Within r2SCAN meta-GGA, tetragonal SrIrPdGaSn (space group P4/nmm) is found to have a cell volume of 209.5 Å³ and a number of atoms in the cell of 10.
cubic Pt2CuIn (space group Fm-3m) was studied in PET-OMat-S (machine-learned potential), where its unit-cell volume (Z = 4) equals 255.1 Å³ and its volume per atom equals 15.94 Å³.